At the DFT-HSE06 level, KIr4O8 [I4/m] shows a calculated band gap of 0.00 eV.